DFT results

ErCd2 (P6/mmm) by DFT (r2SCAN) → stiffness coefficient c11 135 GPa, stiffness coefficient c12 43.2 GPa, stiffness coefficient c13 41.3 GPa, stiffness coefficient c33 78.6 GPa, stiffness coefficient c44 32.1 GPa
yttrium zinc rhodium oxide Y2ZnRhO6 (P21/c) by DFT (r2SCAN) → single-axis rms displacement u_rms (Y, 0 K) 0.037 Å, single-axis rms displacement u_rms (Zn, 0 K) 0.040 Å, single-axis rms displacement u_rms (Rh, 0 K) 0.030 Å, single-axis rms displacement u_rms (O, 0 K) 0.056 Å